First-principles data

Compound & Space group & Functional & Calculated min. direct gap [eV] \\
\hline
monoclinic Sb$_2$OS$_2$ & C2/m & DD-PBE0 & 1.792 \\